| Crystal | Space group | Theory | Result |
|---|---|---|---|
| MnNiP2S6 | C2, No. 5 | rev-vdW-DF2 | cell volume (Z = 2) 379.5 Å³ |
| Zr4VCr3Ge4 | C2/m | SevenNet-0 (machine-learned potential) | unit cell volume 396.5 Å³; number of formula units Z 2 |